DFT results

formula & case & method & min. optical phonon freq. at Γ (imag. as negative) [1/cm] \\
\hline
Nb2GaC MAX phase & +1.5% equibiaxial strain in (0001) & r²SCAN & 83.64 \\